Calculated properties

r2SCAN, quasi-harmonic to first order, at constant pressure, with the electrons' part, if any run on triclinic Li4WO5 (P-1, #2) finished: Cp(300 K) from r2SCAN = 195 J/(mol K)
r2SCAN+rVV10, quasi-harmonic to first order, at constant pressure, with the electrons' part, if any run on cubic NaLi2P (Fm-3m, #225) finished: Cp(300 K) from r2SCAN = 91.2 J/(mol K)
r2SCAN, quasi-harmonic to first order, at constant pressure, with the electrons' part, if any run on tetragonal Sc2TiN3 (I4/mmm, #139) finished: Cp(300 K) from r2SCAN = 114.6 J/(mol K)
r2SCAN, quasi-harmonic to first order, at constant pressure, with the electrons' part, if any run on YZrAs2 (R-3m) finished: Cp(300 K) from r2SCAN = 97.2 J/(mol K)